Computed values

r2SCAN meta-GGA predicts that Sr2IrPtN in P4/mmm has a plasma frequency ωp of 4.20 eV, a root mean square (RMS) electron velocity on the Fermi surface of 8.98 ×10⁵ m/s, an electrical resistivity times electron MFP of 26.1 ×10⁻¹⁶ Ω m², a ħω_p,min of 0.97 eV, a maximum plasma frequency of 7.14 eV and a ρλ along the most favorable axis of 9.12 ×10⁻¹⁶ Ω m².

r2SCAN meta-GGA predicts that a neutral Pd vacancy (V(Pd)) in Pd5AgP in P4/mmm (1a site (0, 0, 0), Pd-rich conditions) has an energy of formation with atoms fixed at their unrelaxed positions of 1.12 eV and a change in net magnetisation of 0.0 Bohr magnetons.

r2SCAN meta-GGA predicts that GaSnF5 in Immm has a ratio of bulk modulus to shear modulus of 3.73, a longitudinal speed of sound of 5.02 km/s, a shear wave velocity of 2.23 km/s, a mean sound velocity vm of 2.52 km/s, a Debye temperature θD of 299 K and a lower limit of lattice thermal conductivity of 0.84 W/m-K.

r2SCAN meta-GGA gives IrPtZn6 in Fmmm an ε2 at 0.5 eV excluding the intraband (Drude) term of 108, an ε2 at 0.75 eV excluding the intraband (Drude) term of 45, an ε2 at 1 eV excluding the intraband (Drude) term of 32, an ε2 at 1.25 eV excluding the intraband (Drude) term of 27, an ε2 at 1.5 eV excluding the intraband (Drude) term of 24 and an ε2 at 2 eV excluding the intraband (Drude) term of 15.

GLLB-SC gives C6H16Al2Cl4N2 in P-1 (at 0.5 GPa) an effective mass of electrons of 1.00 mₑ.

HSE06 hybrid DFT predicts that the XPS S 2p3/2 signal of BiIn2S4 in Imma has a Fermi-referenced EB of 161.80 eV.

r2SCAN meta-GGA gives LiBF4·H2O in Pnna a ΔE_hull of 0.0 meV atom⁻¹, a cohesive energy (E_coh) of 4.57 eV per atom and a volumetric mass density of 2.21 g cm⁻³.

r2SCAN meta-GGA gives Y3Ag4Zn2 in C2/m an ε2 at 3 eV excluding the intraband (Drude) term of 6.2 and an ε2 at 5 eV excluding the intraband (Drude) term of 5.6.

r²SCAN+U shifted to the HSE06 gap gives Ca2CoPdO5 in Cmc21 a theoretical absorption onset relative to the band gap of 0.53 eV, a direct absorption onset at α = 10 μm⁻¹ of 2.31 eV, a direct optical absorption coefficient α at λ = 589 nm of 8.7 per μm and a limiting efficiency of a 0.5-micrometre-thick solar cell based on the direct absorption spectrum of 20.0 %.

r2SCAN meta-GGA gives LiAgZrF6 in P-31c a conduction-band effective mass parallel to the ab plane of 0.83 mₑ and a c-axis electron effective mass of 0.68 mₑ.

r²SCAN+rVV10 shifted to the HSE06 gap gives CsTl2LaBr6 in R3 a RI at 589 nm (polarization ⊥ c) of 1.89 and a refractive index nc at 589 nm of 1.86.

r²SCAN+rVV10 gives C5H7NO5S in P21/c a N 2p PDOS per atom integrated over occupied states of 3.6, a centroid of the occupied N 2p PDOS (E_VBM = 0) of -6.14 eV, a S 3p PDOS per atom integrated over occupied states of 1.3 and a centroid of the occupied S 3p PDOS (E_VBM = 0) of -6.17 eV.

r²SCAN+rVV10 shifted to the HSE06 gap predicts that LaCuTe2 in P21/c has a zero-frequency electronic refractive index of 3.32, an ε∞ of 11.0, a refractive index at 589 nm of 4.06, a long-wavelength birefringence of 0.180, a birefringence Δn at 589 nm of 0.405 and a direct absorption onset at α = 1 μm⁻¹ of 1.29 eV.

DFT (PBEsol) gives ordered Cd0.8Zn0.2S0.2Te0.8 in R3m a Debye temperature (elastic) of 178.2 K.

r2SCAN meta-GGA gives Ca2MnN2 in C2/m a largest local spin moment inside an integration sphere of 2.07 Bohr magnetons.

r2SCAN meta-GGA predicts that Er3BeCrS7 in P63 (for T = 300 K) has a median vg (heat carriers, lowest-κ direction) of 1.6 km/s and a median phonon lifetime (heat-carrying modes, minimum-κ direction) of 11 ps.